ScAg2Zn9 [R-3m]; r²SCAN; worst-axis ρ_0λ: 26.8 ×10⁻¹⁶ Ω m²